Tl2Lu3AsSe4 (space group R-3m); r²SCAN, on the structure from r²SCAN+rVV10; high-frequency dielectric constant calculated with r2SCAN 8.60